Calculated properties

GaO in Immm by SevenNet-l3i5 (machine-learned potential) -> conventional cell volume (Z = 4) 115.9 Å³